DFT results

compound	space group	case	theory	result
PtAg2Au4	C2/m	-	DFT (r2SCAN)	density of states at the Fermi level 0.30 per eV per atom
LaY$_2$In$_2$	Cmcm	-	DFT (r2SCAN)	V$_{zz}$(La) 4.10 ×10²¹ V/m²; EFG asymmetry parameter η at the La site 0.40; La quadrupolar coupling magnitude 20.4 MHz; highest zero-field quadrupole resonance frequency of the La nuclei 4.31 MHz
CaS2	I4/mcm	-	DFT (r2SCAN)	per-atom electron population of the occupied S(3p) states 4.8; occupied S 3p band center relative to the valence band maximum -3.64 eV
TaZrC	P31m	-	DFT (PBEsol)	electrical resistivity at 300 K 100.3 μΩ-cm
Ga$_3$AlPBi$_3$	Pmm2	-	MACE-MPA-0 (machine-learned potential)	bulk elastic modulus 47 GPa
Ni$_8$Rh	I4/mmm	-	DFT (r2SCAN)	C$_{11}$ 392 GPa; C$_{12}$ 100 GPa; C$_{13}$ 176 GPa; C$_{33}$ 313 GPa; C$_{44}$ 147 GPa; C$_{66}$ 69.0 GPa
YSeF	P4/nmm	-	DFT (PBEsol)	formation energy from the elements -2.45 eV/atom
Hg$_2$Mg$_3$Se$_5$	R3m	-	SevenNet-0 (machine-learned potential)	V/N 28.5 Å³ per atom
MgTiCu$_4$	F$\bar{4}$3m	with the lattice vectors of MgHfCu$_4$	hybrid DFT (HSE06)	lowest optical phonon frequency at Γ (imaginary shown as negative) 82.14 cm-1
Cs$_2$NbI$_2$Cl$_4$	I4/mmm	-	r2SCAN+rVV10	closest Nb–Cl contact distance 2.42 Å; closest Nb–I contact distance 2.82 Å; closest Cs–Cl contact distance 3.77 Å
La4As3Se	P2/c	-	r2SCAN+rVV10	theoretical band gap 0.00 eV
Y2VPO8	I-4m2	-	DFT (PBEsol)	V/N 12.5 Å³ per atom